{"compound": "monoclinic Cs₄K₂Mn₂O₅", "space_group": "C2/m, No. 12", "method": "PBE+U", "unit cell volume (Z = 2) [Å³]": 655.7}
{"compound": "Ti4ZrC4", "space_group": "I4/m", "method": "GFN1-xTB (tight binding)", "unit cell volume [Å³]": 201.6, "number of formula units Z": 2}
{"compound": "tetragonal TiNi₅Al₄", "space_group": "P4/mmm, No. 123", "method": "DFT (r2SCAN)", "volume of the unit cell (Z = 1) [Å³]": 120.6, "volume per atom [Å³]": 12.06}
{"compound": "c-Zr₃N₄", "space_group": "I4̄3d, No. 220", "method": "DFT (PBEsol)", "unit cell volume (Z = 4) [Å³]": 301.1, "volume per atom [Å³]": 10.75}
{"compound": "pyrite-type FeTe₂", "method": "DFT (PBE)", "volume of the unit cell [Å³]": 246.1, "number of atoms in the cell": 12}
{"compound": "LaTeF", "space_group": "C2/m", "method": "DFT (PBEsol)", "cell volume (Z = 4) [Å³]": 332.2, "volume per atom [Å³]": 27.68}
{"compound": "NiCu2Al6", "space_group": "P-3m1", "method": "DFT (PBEsol)", "unit cell volume (Z = 1) [Å³]": 139.4}
{"compound": "monoclinic FePd₆Zn₅", "space_group": "C2/m, No. 12", "method": "DFT (PBEsol)", "volume of the conventional unit cell (24 atoms) [Å³]": 328.0}
{"compound": "KHf4Al4C7", "space_group": "P-3m1", "method": "DFT (r2SCAN)", "unit cell volume [Å³]": 205.8, "number of atoms in the cell": 16}
{"compound": "Mg2Zn3Ge4P9", "space_group": "C2", "method": "DFT (r2SCAN)", "volume of the conventional unit cell (36 atoms) [Å³]": 749.2, "volume per atom [Å³]": 20.81}
{"compound": "AgPt3Cu2Al2", "space_group": "Fmmm", "method": "DFT (r2SCAN)", "unit cell volume [Å³]": 448.6, "number of formula units Z": 4}
{"compound": "cubic BaTiO3", "space_group": "Pm-3m", "method": "DFT (PBE)", "cell volume (Z = 1) [Å³]": 65.50}
{"compound": "perovskite KZnF₃", "method": "DFT (PBEsol)", "unit-cell volume [Å³]": 66.28, "number of atoms in the cell": 5}
{"compound": "tetragonal Fe₄Ni", "space_group": "I4/mmm, No. 139", "method": "PET-OMat-S (machine-learned potential)", "unit-cell volume (10 atoms) [Å³]": 115.6}
{"compound": "cubic ReIrSi₂", "space_group": "Fm3̄m, No. 225", "method": "DFT (r2SCAN)", "unit-cell volume (Z = 4) [Å³]": 206.2, "volume per atom [Å³]": 12.89}
{"compound": "tetragonal GeSc₂Te₄", "space_group": "I4̄m2, No. 119", "method": "DFT (PBEsol)", "cell volume V [Å³]": 392.3, "number of formula units Z": 2, "volume per atom [Å³]": 28.02}